compound  space group  system  functional  remark  result
CoTeO₃ (cobalt tellurite)  Pnma  -  r2SCAN+U  -  highest magnetic moment on any atom 2.61 Bohr magnetons; net magnetization 0.00 T; energy gain of the FM state over the most stable alternative spin configuration -11 meV per magnetic atom
In₇GaO₁₂  C2/c  negative charge carriers (e⁻)  r2SCAN + SOC  -  peak relaxation-time-normalized power factor at 300 K 1.9 ×10¹⁰ W/(m K² s); peak relaxation-time-normalized power factor at 600 K 5.2 ×10¹⁰ W/(m K² s); peak relaxation-time-normalized power factor at 900 K 9.3 ×10¹⁰ W/(m K² s)
Sn₃TeSe₈  R3̄m  600 K  r2SCAN+rVV10  -  median phonon MFP for thermal transport 22 nm; median group velocity v_g of the heat carriers 2.0 km/s; τ_median of heat-conducting phonons 9.5 ps
HfCuSn  P6̄m2  -  SevenNet-l3i5 (machine-learned potential)  -  V/N 19.0 A^3/atom
NiPt  P2/m  -  MEAM (force field)  -  V/N 13.0 A^3/atom
GaBP2  P3m1  -  r2SCAN meta-GGA  -  lowest q = 0 optical phonon frequency ν_opt (minus sign if imaginary) 128.1 cm⁻¹; lattice thermal conductivity at 300 K, averaged over x, y and z 54.77 W/(m K); 300 K lattice thermal conductivity (LTC) transverse to the c axis 56.63 W/(m K); κ_L along the c axis at 300 K 51.06 W/(m K); average κ_L at 300 K (isotopically pure) 59.03 W/(m K)
C14H8F16I2N2  P-1  -  r2SCAN+rVV10  -  energy above the convex hull 295 meV per atom; E_coh 4.49 eV per atom; volumetric mass density 2.49 g/cc; SOC-corrected formation energy -0.844 eV per atom
Zr₃Co₂Sn₃  P6̄2m  -  PBEsol+DMFT  -  maximum long-time d-shell magnetic moment in the paramagnetic phase 0.296 Bohr magnetons; largest unscreened (instantaneous) d-shell local moment 1.460 Bohr magnetons; quasiparticle mass enhancement 1/Z 1.282
LiDyGe  P6̄2m  -  r2SCAN + SOC  The undoped crystal's own electrons and holes change the coefficient by 10 μV/K or more up to 10²⁰ per cm³ at 300 K, up to 10²⁰ at 600 K and up to 10²¹ at 900 K, and the second set's often at heavier doping and lower temperature too. Those values, of which some even have their sign reversed, hang on the overlap, and on giving electrons and holes the same relaxation time. r2SCAN can close a real gap. In the DFT code and without spin-orbit coupling, HSE06 gives these bands no gap  σ/τ (undoped, 300 K) 11 ×10¹⁸ per Ω m s; σ/τ (undoped, 600 K) 16 ×10¹⁸ per Ω m s; σ/τ (undoped, 900 K) 22 ×10¹⁸ per Ω m s
Y3ScO6  Ia-3  -  r2SCAN meta-GGA  -  rms vibrational amplitude of yttrium along a single axis at T = 0 K 0.034 angstrom; rms vibrational amplitude of scandium along a single axis at T = 0 K 0.041 angstrom; rms vibrational amplitude of oxygen along a single axis at T = 0 K 0.054 angstrom
MnFe₅Al₆  Cmmm  -  GGA-PBEsol  -  electrical resistivity at 300 K 43.0 μΩ-cm
BaFeN₃  Cmcm  -  r2SCAN shifted to the HSE06 gap  -  calculated absorption threshold measured from the band-gap energy 0.11 eV; photon energy hν at the 10 per micron onset of direct absorption 2.21 eV; 589 nm absorption coefficient due to k-conserving transitions 6.8 per μm; η_max of an ideal 0.5 μm thick solar cell (direct transitions only) 25.8 %
MnFeIr₂Co₂Ga₂  P4̄m2  vanadium replacing Mn, 1 of 4 replaced  PBEsol+DMFT  -  maximum long-time d-shell magnetic moment in the paramagnetic phase 3.612 Bohr magnetons; largest unscreened (instantaneous) d-shell local moment 3.770 Bohr magnetons
Mn3N  P6322  -  r2SCAN meta-GGA  -  highest magnetic moment on any atom 3.14 Bohr magnetons; net magnetization 0.00 T; absolute spin polarisation at the Fermi level 0.00 %; energy gain of the FM state over the most stable alternative spin configuration -102 meV per magnetic atom
InGa₄Al₃Sb₈  R3m  -  r2SCAN meta-GGA  -  formation energy -0.23 eV per atom
Y8GeP3S4  R-3m  -  r2SCAN meta-GGA  -  V/N 22.4 A^3/atom
InGa₂AlSb₂As₂  Cm  [001] axis strained uniaxially by -1%  mBEEF  -  V/N 27.2 A^3/atom
Mg₂GeTe₄  Pnma  -  r2SCAN+rVV10  -  energy separation ΔE to the next valence band 0.00 eV
Pa3̄ PdAs₂(100) on a Fm3̄m CrN(100) substrate  -  -  r2SCAN+rVV10  -  shortest nearest-neighbor distance across the interface 2.51 angstrom; interface dipole 1.14 eV
In3WTe2  I4/mmm  -  MACE-MPA-0 (machine-learned potential)  doubtful: the cell is unstable against strain in DFT  C44 9.21 GPa; ν (Hill average) 0.348
Ti4O5  I4/m  -  r2SCAN+U  -  Pugh ratio (K/G) 1.80; longitudinal sound velocity 8.12 km/s; transverse wave speed c_T 4.59 km/s; mean acoustic wave velocity 5.10 km/s; Debye characteristic temperature 692 K; minimum phonon thermal conductivity 2.0 W/(m K)
orthorhombic zinc tantalate  -  missing O atom, position 8d, fractional coordinates 0.22, 0.46, 0.57, growth limit with the lowest E_form for this defect  r2SCAN with HSE06 band edges  further charges may be stable  formation energy ΔE_f with the Fermi level at the center of the bandgap -0.56 eV
Sr₆Au₅Sb  Immm  -  r2SCAN meta-GGA  -  reflectivity at 450 nm 31 %; reflectivity at 550 nm 48 %; reflectivity at 633 nm 49 %; reflectivity at 650 nm 49 %
SrMg₅Bi₄  P3̄m1  -  r2SCAN meta-GGA  -  V/N 29.9 A^3/atom
Sc₃MgPd₂  P4/mmm  -  r2SCAN meta-GGA  -  average Bader charge of Sc 1.42 e; average Bader charge of Pd -2.01 e
Ca5ZnO6  C2/m  interstitial Zn, in the growth that favours it most  r2SCAN with HSE06 band edges  further charges may be stable  formation energy at the VBM for charge state +2 -3.46 eV; formation energy at the VBM for charge state 0 3.85 eV
CdFeNpO₆  P4₂nm  -  r2SCAN+U shifted to the HSE06 gap  -  calculated absorption threshold measured from the band-gap energy 0.05 eV; photon energy hν at the 10 per micron onset of direct absorption 3.15 eV; 589 nm absorption coefficient due to k-conserving transitions 0.00 per μm; η_max of an ideal 0.5 μm thick solar cell (direct transitions only) 12.2 %
Fm3̄m Ca(100) on a Fm3̄m BaO(100) substrate  -  -  r2SCAN+rVV10  -  shortest nearest-neighbor distance across the interface 2.28 angstrom; interface dipole 1.96 eV
RbNaMgCl4  Pnma  temperature: 300  r2SCAN meta-GGA  -  c-axis κ_lat at 300 K from first-principles Boltzmann transport (r²SCAN) 0.70 W/(m K)
Ca₂BN₂Cl  Pnma  300 K  r2SCAN meta-GGA  -  a-axis lattice thermal conductivity of a single 100 nm grain 2.3 W/(m K); κ_L along b in a single 100 nm grain 4.9 W/(m K); intragranular κ_lat along the c axis (grain size 100 nm) 2.2 W/(m K)
Zr₆Ru₇Al₁₆  Fm3̄m  -  r2SCAN+rVV10  -  highest magnetic moment on any atom 0.20 Bohr magnetons; net magnetization 0.00 T; absolute spin polarisation at the Fermi level 0.00 %; energy gain of the FM state over the most stable alternative spin configuration -4 meV per magnetic atom
Mo₁₂Fe₁₂C₅  F4̄3m  -  r2SCAN meta-GGA  -  net spin moment 1.06 μ_B/atom